Simulation summary

When tetragonal BaSe2S (P-421m, no. 113) is calculated with HSE06 + SOC, the intrinsic Seebeck coefficient along the a axis at 900 K is -567 uV/K and the c-axis Seebeck coefficient αc (undoped, T = 900 K) is -781 uV/K.

When trigonal InGeSe3 (P-31m, no. 162) is calculated with r²SCAN + SOC (remark: The undoped crystal's own electrons and holes change the coefficient by 10 μV/K or more up to 10¹⁸ per cm³ at 900 K, and the second set's often at heavier doping and lower temperature too. Those values hang on the gap, and on giving electrons and holes the same relaxation time. r2SCAN usually makes a gap too narrow. HSE06 gives these bands a gap of 1.38 eV), the intrinsic Seebeck coefficient along the a axis at 600 K is -735 uV/K, the intrinsic Seebeck coefficient along the a axis at 900 K is -479 uV/K, the c-axis Seebeck coefficient αc (undoped, T = 600 K) is -260 uV/K and the c-axis Seebeck coefficient αc (undoped, T = 900 K) is -198 uV/K.

When orthorhombic CaTiN2 (calcium titanium nitride) (Pmmn, no. 59) is calculated with HSE06 + SOC, the S (undoped, 900 K) is -288 uV/K.

When Ca2Mg2As2O (I4/mmm) is calculated with HSE06 + SOC, the S (undoped, 900 K) is -465 uV/K.

We ran HSE06 + SOC on orthorhombic Ca4PNSe (Cmcm, no. 63) and found that its S (undoped, 900 K) is -210 uV/K.

We ran r²SCAN + SOC on orthorhombic TiGeTe4 (Cmc21, no. 36) (remark: The undoped crystal's own electrons and holes change the coefficient by 10 μV/K or more up to 10¹⁸ per cm³ at 300 K, up to 10¹⁹ at 600 K and up to 10²⁰ at 900 K, and the second set's often at heavier doping and lower temperature too. Those values hang on the gap, and on giving electrons and holes the same relaxation time. r2SCAN usually makes a gap too narrow) and found that its S (undoped, 300 K) is 11 uV/K, its S (undoped, 600 K) is 20 uV/K and its S (undoped, 900 K) is 51 uV/K.

We ran HSE06 + SOC on orthorhombic ordered Cd0.5Zn0.5O (Pna21, no. 33) and found that its S (undoped, 900 K) is -704 uV/K.

When trigonal In2SeS2 (P-3m1, no. 164) is calculated with HSE06 + SOC, the S (undoped, 600 K) is -571 uV/K and the S (undoped, 900 K) is -388 uV/K.

When monoclinic Ba2SnSbP (P21/m, no. 11) is calculated with HSE06 + SOC, the undoped Seebeck coefficient along the third-best conducting direction at 300 K is -155 uV/K, the undoped Seebeck coefficient along the third-best conducting direction at 600 K is -132 uV/K and the undoped Seebeck coefficient along the third-best conducting direction at 900 K is -127 uV/K.

When trigonal SrMg2As2 (strontium magnesium arsenide) (P-3m1, no. 164) is calculated with HSE06 + SOC, the intrinsic Seebeck coefficient along the a axis at 900 K is -538 uV/K and the c-axis Seebeck coefficient αc (undoped, T = 900 K) is 447 uV/K.

We ran r²SCAN + SOC on Ba2SrSnO (Imma) (remark: The undoped crystal's own electrons and holes change the coefficient by 10 μV/K or more up to 10¹⁹ per cm³ at 300 K, up to 10²⁰ at 600 K and up to 10²⁰ at 900 K, and the second set's often at heavier doping and lower temperature too. Those values, of which some even have their sign reversed, hang on the overlap, and on giving electrons and holes the same relaxation time. r2SCAN can close a real gap. HSE06 gives these bands no gap) and found that its intrinsic Seebeck coefficient along the a axis at 300 K is -32 uV/K, its intrinsic Seebeck coefficient along the a axis at 600 K is -31 uV/K, its intrinsic Seebeck coefficient along the a axis at 900 K is -21 uV/K, its undoped b-axis Seebeck coefficient at 300 K is -2 uV/K, its undoped b-axis Seebeck coefficient at 600 K is 32 uV/K and its undoped b-axis Seebeck coefficient at 900 K is 33 uV/K.

We ran r²SCAN + SOC on η-Nb3Cr3C (remark: The undoped crystal's own electrons and holes change the coefficient by 10 μV/K or more up to 10²¹ per cm³ at 300 K, up to 10²¹ at 600 K and up to 10²¹ at 900 K, and the second set's often at heavier doping and lower temperature too. Those values, of which some even have their sign reversed, hang on the overlap, and on giving electrons and holes the same relaxation time. r2SCAN can close a real gap. HSE06 gives these bands no gap) and found that its S (undoped, 300 K) is -9 uV/K, its S (undoped, 600 K) is -17 uV/K and its S (undoped, 900 K) is -17 uV/K.

When hexagonal cadmium(II) telluride (CdTe) (P6422, no. 181) is calculated with HSE06 + SOC, the intrinsic Seebeck coefficient along the a axis at 600 K is -533 uV/K, the intrinsic Seebeck coefficient along the a axis at 900 K is -360 uV/K and the c-axis Seebeck coefficient αc (undoped, T = 900 K) is -172 uV/K.

We ran r²SCAN + SOC on trigonal Li3PrSb2 (lithium praseodymium antimonide) (P-3m1, no. 164) (remark: The undoped crystal's own electrons and holes change the coefficient by 10 μV/K or more up to 10¹⁹ per cm³ at 300 K, up to 10²⁰ at 600 K and up to 10²⁰ at 900 K, and the second set's often at heavier doping and lower temperature too. Those values, of which some even have their sign reversed, hang on the overlap, and on giving electrons and holes the same relaxation time. r2SCAN can close a real gap. In the DFT code and without spin-orbit coupling, HSE06 gives these bands a gap of 0.07 eV) and found that its S (undoped, 300 K) is -39 uV/K, its S (undoped, 600 K) is -36 uV/K and its S (undoped, 900 K) is -31 uV/K.

When monoclinic BiRuTe (bismuth ruthenium telluride) (P21/c, no. 14) is calculated with HSE06 + SOC, the thermoelectric power of the undoped crystal along its lowest-resistivity direction at 600 K is 180 uV/K, the thermoelectric power of the undoped crystal along its lowest-resistivity direction at 900 K is 166 uV/K, the intrinsic thermopower along the second most conductive direction at 600 K is -26 uV/K, the intrinsic thermopower along the second most conductive direction at 900 K is 18 uV/K, the undoped Seebeck coefficient along the third-best conducting direction at 600 K is 222 uV/K and the undoped Seebeck coefficient along the third-best conducting direction at 900 K is 119 uV/K.

We ran r²SCAN + SOC on orthorhombic Sr3Al2Ge2 (strontium aluminum germanide) (Immm, no. 71) (remark: The undoped crystal's own electrons and holes change the coefficient by 10 μV/K or more up to 10²¹ per cm³ at 300 K, up to 10²¹ at 600 K and up to 10²¹ at 900 K, and the second set's often at heavier doping and lower temperature too. Those values, of which some even have their sign reversed, hang on the overlap, and on giving electrons and holes the same relaxation time. r2SCAN can close a real gap. HSE06 gives these bands no gap) and found that its S (undoped, 300 K) is -2 uV/K, its S (undoped, 600 K) is -5 uV/K and its S (undoped, 900 K) is -8 uV/K.